Simulation summary

| formula | symmetry | theory | result |
|---|---|---|---|
| cubic ordered Ba0.5Sr0.5 | Pm-3m, #221 | r2SCAN meta-GGA | minimum plasma energy over polarizations 2.33 eV; fraction of incident solar radiation absorbed by a flat surface 39 %; LSPR quality factor −ε′/ε″ (λ = 633 nm) 1.14; optical reflectance for 633 nm light 65 %; visible light transmittance of a 10 nm thick film 60 % |
| tetragonal KCu4S3 | P4/mmm, #123 | r2SCAN meta-GGA | minimum plasma energy over polarizations 1.23 eV; fraction of incident solar radiation absorbed by a flat surface 75 %; middle principal plasma frequency normalised by the highest 1 |
| tetragonal LiY2Zn2 | P4/mbm, #127 | r2SCAN meta-GGA | minimum plasma energy over polarizations 2.92 eV; fraction of incident solar radiation absorbed by a flat surface 38 %; LSPR quality factor −ε′/ε″ (λ = 300 nm) 0.00; optical reflectance for 300 nm light 25 %; daylight transmittance at a film thickness of 10 nm 33 % |
| KCuP | P63/mmc | r2SCAN+rVV10 | minimum plasma energy over polarizations 0.24 eV; fraction of incident solar radiation absorbed by a flat surface 48 %; LSPR quality factor −ε′/ε″ (λ = 633 nm) 3.21; optical reflectance for 633 nm light 66 % |